Simulation summary

LaAu2Al2 (space group #129) by r2SCAN meta-GGA → electric field gradient (EFG) Vzz at lanthanum nuclei 5.85 ×10²¹ V/m², EFG asymmetry (La) 0.00, magnitude of e²qQ/h at the La site 29.2 MHz, max. NQR freq. (La) 6.25 MHz
C14H10BrN3O3 (space group P1) by r2SCAN+rVV10 → electron density-of-states effective mass 9.6 m_0, effective density of states for electrons at T = 300 K 7.4e+20 cm⁻³, E_CB2 − E_CB1 0.81 eV, hole effective mass mp* 4.6 m_0, hole density-of-states effective mass 5.3 m_0, Nv at 300 K 3.1e+20 cm⁻³
CuAl2-type iron distannide, double counting: fixed, bands: pbesol, kelvin: 600 by PBEsol+DMFT at 600 K with a fixed double counting → relative DMFT spectral weight of the magnetic ions at the poorer gap edge (taken as 0 for no gap or a gap set by a wide band) 0.00 %, DMFT lasting moment m averaged over the Fe sites 1.44 Bohr magnetons
KBeP (space group P63/mmc) by r2SCAN meta-GGA → cell volume per atom 20.8 Å³ per atom
Ti2Al5 (space group #139), neutral interstitial aluminum, 35-site supercell, μ_Ti at the Ti-rich limit by TPSS (remark: doubtful: it includes the strain energy of another functional's geometry) → E_f 3.26 eV
Sc2O2IBr (space group #12) by r2SCAN+rVV10 → energy above the convex hull 0.0 meV/atom, energy of cohesion 5.80 eV per atom, density ρ 4.36 g/cc, spin-orbit-corrected formation energy per atom -2.956 eV per atom
Nb2BS MAX phase by r2SCAN meta-GGA → plasma frequency 5.01 eV, root mean square (RMS) electron velocity on the Fermi surface 6.56 ×10⁵ m/s, product of electrical resistivity ρ and carrier mean free path λ 13.2 ×10⁻¹⁶ Ω m², minimum plasma energy ħω_p 4.43 eV, Drude plasma energy (maximum over directions) 5.27 eV, ρλ along the most favorable axis 11.6 ×10⁻¹⁶ Ω m²
MgVBr6 (space group #148), under biaxial strain of -3% in the (0001) plane by MACE-MPA-0 (machine-learned potential) → ΔE vs. the undeformed cell 5.525 meV/atom, mean biaxial stress (tension positive) -1.177 GPa
nickel chromate (space group #63) by r2SCAN+U → elastic constant C44 56.6 GPa, elastic constant C55 60.3 GPa, elastic constant C66 50.7 GPa
Ta2Pt3Te5 (space group #62), spin polarisation off by r2SCAN+rVV10 → formation energy -0.43 eV per atom
Rb2ZnGe (space group #63), neutral germanium monovacancy, 32-atom supercell, referenced to the pure elements by GGA-PBEsol (remark: doubtful) → E_f 1.86 eV
SrPbCdO2ICl (space group Cm) by MS-B86bl → calculated smallest direct gap 3.286 eV